Simulation summary

formula, symmetry, theory, result
C3H5CdNO2S, "P2_12_12_1, no. 19", r²SCAN+rVV10 and r²SCAN, C11 69.1 GPa; C12 30.1 GPa; C13 18.5 GPa; C22 74.4 GPa; C23 21.1 GPa; C33 51.4 GPa
YIrGaAl4, P4/mmm, r²SCAN, C11 231 GPa; C12 37.0 GPa; C13 51.9 GPa; C33 206 GPa; C44 69.8 GPa; C66 53.0 GPa